Computed values

compound & space group & theory & result \\
\hline
strontium iron tin oxide Sr3Fe2SnO9 & P-3m1 & DFT (PBEsol) & cell volume (15 atoms) 176.4 Å³; volume per atom 11.76 Å³ \\
gadolinium ruthenium silicide GdRu5Si3 & P4/nmm & r2SCAN meta-GGA & unit cell volume (Z = 2) 274.1 Å³ \\
sodium bismuth sulfide NaBiS2 & P-6m2 & DFT (PBEsol) & cell volume 116.8 Å³; number of atoms in the cell 4 \\
intermetallic Zr3Ag3In2 & Pmm2 & DFT (PBEsol) & cell volume V 159.3 Å³; number of atoms in the cell 8 \\
AuBr4Cl2CuRb2 & I4/mmm & r2SCAN meta-GGA & volume of the conventional unit cell 600.9 Å³; number of formula units Z 2 \\
BiO4P & Cmcm & HSE06 hybrid DFT & unit cell volume 326.2 Å³; number of atoms in the cell 24 \\
PbMgYTaO6 & F-43m & rMS-RPBEl & unit cell volume (Z = 4) 507.7 Å³ \\
HfMoN2 & Pmmn & MACE-MPA-0 (machine-learned potential) & cell volume (Z = 2) 87.60 Å³; volume per atom 10.95 Å³ \\